Simulation summary

Q: What does r²SCAN give for orthorhombic La2UN4 (lanthanum uranium nitride) in Pbam, #55?
A: The bulk modulus is 153 GPa.